DFT results

r2SCAN+rVV10 predicts that La4BCl4 in C2/m has an energy above hull of 8 meV/atom, a cohesive energy of 5.00 eV/atom, a states at Fermi level of 0.43 per eV per atom, an unenhanced Sommerfeld coefficient of 9.00 mJ/(mol K²) and a density of 4.87 g/cm³.